| crystal | space group | system | functional | remark | result |
|---|---|---|---|---|---|
| ULa2Sr3N6 | #12 | - | HSE06 hybrid DFT | - | theoretical lowest direct bandgap 2.14 eV; theoretical band gap with SOC 1.95 eV; theoretical lowest direct bandgap including spin-orbit interaction 1.98 eV |
| Ca2NiCu3Sb4 | P-4m2 | - | r2SCAN meta-GGA | - | formation energy -0.4 eV atom⁻¹ |
| delafossite AlCuO2 | #166 | - | r2SCAN meta-GGA | - | formation energy -2.3 eV atom⁻¹ |
| PrAgPb | P63mc | - | MS1 | not the ground state | volume per atom 27 A^3/atom |
| cristobalite-type AlPO4 | I-4 | +1.5% uniaxial strain along [100] | HSE06 hybrid DFT | - | theoretical minimum vertical band gap 7.456 eV; E(ε) − E(0) 0.336 meV/atom; uniaxial stress (+ tensile, − compressive) 0.867 GPa |
| amorphous Y0.8P0.2O1.7 on 4H-SiC | - | - | r²SCAN with hybrid band edges | a learned potential made the glass | valence band discontinuity (hole barrier) 2.27 eV |
| Pd6Ag5Sn | P2/m | - | r2SCAN meta-GGA | - | g(EF) 0.22 per eV per atom |
| Cu2Ni2La3Ge2Si2 | #71 | - | r2SCAN meta-GGA | - | mean imaginary dielectric constant ε₂ due to interband transitions at wavelengths of 800 to 2500 nm 28 |
| ordered Mg0.5Cd0.5O | #141 | - | HSE06 hybrid DFT | - | theoretical lowest direct bandgap 3.49 eV; theoretical band gap with SOC 2.03 eV |
| orthorhombic FeSe2 | - | N-for-Se substitution, Δμ at the growth limit of lowest defect ΔHf | r²SCAN with HSE06 band edges | further charges may be stable | energy of defect formation with the Fermi level at the gap centre 4.24 eV |
| V2MnO4 | #88 | - | r²SCAN+U | - | electron effective mass for density of states calculations 14 m0; effective DOS Nc (T = 300 K) 1.3e+21 cm^-3; splitting between the lowest CB and the next like-spin CB 0.00 eV; separation between the spin-up and spin-down conduction band minima 0.38 eV; effective hole mass 14 m0; hole DOS effective mass 21 m0 |
| SnCoBa | #129 | - | r²SCAN + SOC | - | orbital contribution to the Co magnetic moment with spins oriented along the a axis 0.090 μ_B |